First-principles data

Ag4ZrS4 (space group I-42m) by DFT-r2SCAN → average Bader charge of Ag 0.40 e, average Bader charge of Zr 1.97 e, average Bader charge of S -0.90 e
Na2CaSiSe4 (space group I-42m) by PET-OMat-S (machine-learned potential) → ΔE_f -1.09 eV per atom
UWN4 (space group P4/mmm, no. 123) by DFT-HSE06 → DOS near E_F (about ±0.2 eV) 0.128 states/eV per atom
Nb4AgGaC2 (space group P-6m2) by DFT-r2SCAN → ΔE_f -0.44 eV per atom